PBEsol+DMFT at 600 K with a fixed double counting gives hexagonal Ti$_5$Si$_3$ (space group P6$_3$/mcm) a proportion of states on the magnetic ions at the poorer edge of the DMFT band gap, defined as 0 if the gap is absent or set by a broad band of 0.00 % and an electronic heat capacity coefficient by DMFT of 12.96 mJ/(mol K²).